{"formula": "BAl3P3As", "sg": "Pm", "xc": "DFT-LDA", "volume of the conventional unit cell [Å³]": 145.5, "number of formula units Z": 1}
{"formula": "NbWNiAl3", "sg": "R3m", "xc": "HSE06 hybrid DFT", "volume of the conventional unit cell (hexagonal axes) [Å³]": 253.8, "number of formula units Z": 3}
{"formula": "LuPtSi", "sg": "Fdd2", "xc": "PET-MAD-S 1.6 (machine-learned potential)", "volume of the conventional unit cell [Å³]": 454.3, "number of formula units Z": 8}
{"formula": "anhydrite (calcium sulfate)", "sg": "Cmcm", "xc": "DFT-LDA", "volume of the conventional unit cell [Å³]": 292.7, "number of formula units Z": 4}
{"formula": "TaNb2N3", "sg": "Cm", "xc": "r2SCAN meta-GGA", "volume of the conventional unit cell (Z = 2) [Å³]": 130.2}
{"formula": "MnCo2As", "sg": "Cmcm", "xc": "r2SCAN meta-GGA", "volume of the conventional unit cell [Å³]": 204.8, "number of formula units Z": 4}
{"formula": "MgNi2O3", "sg": "I4/mmm", "xc": "r2SCAN meta-GGA", "volume of the conventional unit cell (Z = 2) [Å³]": 109.4, "volume per atom [Å³]": 9.120}
{"formula": "alpha-sodium monouranate", "xc": "DFT-LDA", "volume of the conventional unit cell [Å³]": 183.1, "number of atoms in the cell": 14, "volume per atom [Å³]": 13.08}
{"formula": "tristrontium aluminate (Sr3Al2O6)", "sg": "I4/mmm", "xc": "r2SCAN+rVV10", "volume of the conventional unit cell [Å³]": 281.1, "number of atoms in the cell": 22}
{"formula": "rhenium ditelluride (ReTe2)", "sg": "P-6m2", "xc": "rVV10", "volume of the conventional unit cell (9 atoms) [Å³]": 254.1}
{"formula": "W3Mo2", "sg": "R-3m", "xc": "optB86b-vdW", "volume of the conventional unit cell (hexagonal axes) [Å³]": 235.9, "number of formula units Z": 3, "volume per atom [Å³]": 15.72}
{"formula": "InBPSb", "sg": "P3m1", "xc": "PET-OMAD-S (machine-learned potential)", "volume of the conventional unit cell (Z = 1) [Å³]": 85.64}
{"formula": "potassium metasilicate (K2SiO3)", "sg": "P2_1/c", "xc": "BEEF-vdW", "volume of the conventional unit cell (72 atoms) [Å³]": 1274}
{"formula": "InPS3Se", "sg": "P1", "xc": "N12", "volume of the conventional unit cell [Å³]": 154.9, "number of formula units Z": 1, "volume per atom [Å³]": 25.81}
{"formula": "RbAsH2", "sg": "Imm2", "xc": "GGA-PBEsol", "volume of the conventional unit cell (8 atoms) [Å³]": 187.7}
{"formula": "NbP4", "sg": "P4/mmm", "xc": "PW91", "volume of the conventional unit cell (5 atoms) [Å³]": 84.25}
{"formula": "HfTaCo4", "sg": "F-43m", "xc": "r2SCAN meta-GGA", "volume of the conventional unit cell (24 atoms) [Å³]": 316.6}
{"formula": "YRh5In4", "sg": "P4/mmm", "xc": "r2SCAN meta-GGA", "volume of the conventional unit cell [Å³]": 171.1, "number of formula units Z": 1, "volume per atom [Å³]": 17.11}
{"formula": "BaSiN2", "sg": "C2/c", "xc": "r2SCAN meta-GGA", "volume of the conventional unit cell [Å³]": 260.3, "number of formula units Z": 4}
{"formula": "TiSi2N4", "sg": "P-3m1", "xc": "HSE06 hybrid DFT", "volume of the conventional unit cell [Å³]": 76.09, "number of atoms in the cell": 7}
{"formula": "Rb2Zn3GeP4", "sg": "C222", "xc": "r2SCAN meta-GGA", "volume of the conventional unit cell (Z = 2) [Å³]": 460.4}
{"formula": "Na2HgTiO4", "sg": "P2/c", "xc": "r2SCAN meta-GGA", "volume of the conventional unit cell (16 atoms) [Å³]": 198.9, "volume per atom [Å³]": 12.43}
{"formula": "CdZnTe2", "sg": "P3m1", "xc": "r2SCAN meta-GGA", "volume of the conventional unit cell [Å³]": 127.4, "number of formula units Z": 1}
{"formula": "ordered TiTa0.5Nb0.5O4", "sg": "Immm", "xc": "GGA-PBEsol", "volume of the conventional unit cell [Å³]": 265.4, "number of atoms in the cell": 24}
{"formula": "SiGe", "sg": "P63/mmc", "xc": "GGA-PBEsol", "volume of the conventional unit cell [Å³]": 171.2, "number of formula units Z": 4, "volume per atom [Å³]": 21.40}
{"formula": "hexagonal perovskite cesium vanadium trichloride", "xc": "PBE0", "remark": "not the ground state", "volume of the conventional unit cell (Z = 2) [Å³]": 293.4, "volume per atom [Å³]": 29.34}
{"formula": "NpBi", "sg": "Fm-3m", "xc": "HSE12s", "volume of the conventional unit cell [Å³]": 256.3, "number of formula units Z": 4, "volume per atom [Å³]": 32.04}
{"formula": "Ta2WCN2", "sg": "P3m1", "xc": "r2SCAN meta-GGA", "volume of the conventional unit cell (Z = 1) [Å³]": 64.15}
{"formula": "BaCaPb2O6", "sg": "P4/mmm", "xc": "GGA-PBEsol", "volume of the conventional unit cell [Å³]": 155.4, "number of formula units Z": 1}
{"formula": "ZnV2Te2O10", "sg": "P-1", "xc": "r2SCAN meta-GGA", "volume of the conventional unit cell [Å³]": 180.6, "number of atoms in the cell": 15, "volume per atom [Å³]": 12.04}
{"formula": "ordered Rb2Al2.5In0.5", "sg": "Imm2", "xc": "GGA-PBEsol", "volume of the conventional unit cell [Å³]": 647.6, "number of atoms in the cell": 20}
{"formula": "lutetium(III) telluride (Lu2Te3)", "sg": "R-3c", "xc": "optB88-vdW", "remark": "doubtful: the cell isn't fully relaxed", "volume of the conventional unit cell (hexagonal axes, Z = 6) [Å³]": 1025}